Simulation summary

When Ga3BN4 (Cm, No. 8) is calculated with GGA-PBEsol, the unit cell volume is 158.2 Å³, the number of formula units Z is 2 and the volume per atom is 9.890 Å³.